First-principles data

Formula; Space group; Theory; Net moment per formula unit [μB]
Ge1 N4 P2; Pna2₁, #33; r²SCAN+rVV10; 0.00